Simulation summary

We ran SevenNet-0 (machine-learned potential) on BeZnS$_2$ [I$\bar{4}$2d] and found that its unit cell volume is 273.9 Å³ and its number of atoms in the cell is 16. We ran DFT (r2SCAN) on Y2Zn3P4 [P63/mmc] and found that its unit cell volume is 361.8 Å³, its number of formula units Z is 2 and its volume per atom is 20.10 Å³.